Calculated properties

UPtGa intermetallic in P6̄2m, hexagonal by DFT (r2SCAN) -> density 13.97 g/cm³, energy above competing phases -84 meV/atom, cohesive energy 5.51 eV/atom, states at Fermi level 0.60 per eV per atom
aluminum antimonate (AlSbO₄) in P2₁2₁2, orthorhombic by DFT-PBE -> density 5.64 g/cm³, cohesive energy 5.10 eV/atom
SmThO₃F in R3̄m, rhombohedral, temperature: 300 by Boltzmann equation in PET-OMat, on a structure that the potential relaxed and DFT didn't -> mean lattice thermal conductivity at 300 K by the Boltzmann equation in a learned potential 4.99 W/(m K), lattice thermal conductivity in its best direction at 300 K by the Boltzmann equation in a learned potential 5.94 W/(m K), lattice thermal conductivity in its worst direction at 300 K by the Boltzmann equation in a learned potential 3.08 W/(m K), ratio of the best direction's lattice thermal conductivity to the worst's at 300 K by the Boltzmann equation in a learned potential 1.93, mean lattice thermal conductivity with one isotope of each element at 300 K by the Boltzmann equation in a learned potential 5.06 W/(m K), mean width of the phonons, as a share of their frequency, at 300 K by the Boltzmann equation in a learned potential 2.9 %
NbRuRhCu intermetallic in P4mm, tetragonal, in the unit cell of NbRuRhAl by DFT (r2SCAN) -> mean distance to the nearest neighbour 2.634 Å, mean distance from the Cu site to its 8 nearest neighbours 2.650 Å